Simulation summary

## K2NbSi6O15 (P-1)
r²SCAN results
ΔE_hull: 0.0 meV atom⁻¹
cohesive energy E_c: 6.19 eV/atom
calculated density: 2.92 g/cm³

## potassium gold bromide (K5AuBr4) (C2/m, no. 12)
r2SCAN+rVV10 results
ΔE_hull: 30 meV atom⁻¹
cohesive energy E_c: 3.04 eV/atom
calculated density: 3.37 g/cm³
heat of formation with spin-orbit effects included: -1.592 eV/atom